[GGA-PBEsol] Cu₂Rh₅Mn [I4/mmm]: unit cell volume = 204.7 Å³, number of atoms in the cell = 16, volume per atom = 12.80 Å³
[GGA-PBEsol] InCu₃Au₂ [P6̄2m]: unit cell volume = 90.16 Å³, number of atoms in the cell = 6
[r2SCAN meta-GGA] Sc₂BaS₄ [Pnma]: unit cell volume = 639.5 Å³, number of atoms in the cell = 28
[r2SCAN+rVV10] zinc-blende BiGa: unit cell volume = 252.2 Å³, number of atoms in the cell = 8, volume per atom = 31.52 Å³
[GGA-PBEsol] RhAgO₂ [P6₃/mmc]: unit cell volume = 100.4 Å³, number of formula units Z = 2
[SCAN+rVV10] HgSe [R3m]: unit cell volume (hexagonal axes, 18 atoms) = 519.4 Å³, volume per atom = 28.86 Å³
[r2SCAN meta-GGA] CdMg₂N₂ [I4/mmm]: unit cell volume (10 atoms) = 128.9 Å³, volume per atom = 12.89 Å³
[GGA-PBEsol] GeHf₅N₈ [Pm]: unit cell volume = 212.3 Å³, number of formula units Z = 1, volume per atom = 15.16 Å³
[SevenNet-l3i5 (machine-learned potential)] W4Cr [I4/m]: unit cell volume = 154.2 Å³, number of formula units Z = 2
[EAM (force field)] Co₆TaTi [P4/mmm]: unit cell volume = 99.88 Å³, number of formula units Z = 1, volume per atom = 12.49 Å³
[r2SCAN+rVV10] Mg₂Sr₃Li₄Sb₂S₄ [P3̄m1]: unit cell volume (Z = 1) = 357.9 Å³, volume per atom = 23.86 Å³
[PET-MAD-S 1.6+D3(BJ) (machine-learned potential)] In2GaSbAs2 [P3m1]: unit cell volume = 168.7 Å³, number of atoms in the cell = 6
[GGA-PBEsol] Au₃LaGe [Cm]: unit cell volume (Z = 2) = 209.0 Å³
[RPBE] VWN₂ [P6̄m2]: unit cell volume (4 atoms) = 38.64 Å³, volume per atom = 9.661 Å³
[SevenNet-l3i5 (machine-learned potential)] BC8 Sn: unit cell volume (16 atoms) = 519.7 Å³, volume per atom = 32.48 Å³
[r2SCAN meta-GGA] Fe₂LaGe₂ [I4/mmm]: unit cell volume = 183.2 Å³, number of formula units Z = 2
[r2SCAN meta-GGA] Pd₈Mn₂Si [Immm]: unit cell volume = 331.5 Å³, number of atoms in the cell = 22
[r2SCAN+rVV10] HgSbAs [P3m1]: unit cell volume = 77.07 Å³, number of atoms in the cell = 3
[r2SCAN+U] Li4Y3VO8 [C2]: unit cell volume (32 atoms) = 371.5 Å³, volume per atom = 11.61 Å³
[r2SCAN+rVV10] SnHg₂SiAs₄ [I4̄]: unit cell volume (16 atoms) = 414.1 Å³
[PW91] In₂PAs [R3m]: unit cell volume (hexagonal axes) = 341.3 Å³, number of formula units Z = 3
[OFR2] Sc3SiC [Pm-3m]: unit cell volume = 85.40 Å³, number of atoms in the cell = 5
[r2SCAN meta-GGA] TiInN₂ [P3]: unit cell volume (80 atoms) = 1025 Å³
[GGA-PBE] thortveitite-type Mg2As2O7 [C2/m]: unit cell volume = 270.4 Å³, number of formula units Z = 2, volume per atom = 12.29 Å³